DFT results

Formula & Symmetry & Method & Remark & Result \\
\hline
MoZr₂Se₃Te₃ & Cm, monoclinic & r²SCAN+rVV10 & not the ground state & cell volume (18 atoms) 491.4 Å³; volume per atom 27.30 Å³ \\
MgGeV₂O₈ & P1, triclinic & HSE06 & - & cell volume 454.0 Å³; number of formula units Z 3 \\
Ru2AlGe2 & P-4c2 & r²SCAN+rVV10 & - & cell volume (Z = 4) 301.6 Å³; volume per atom 15.08 Å³ \\
β-nickel monoaluminide & - & LDA & - & cell volume (2 atoms) 22.78 Å³ \\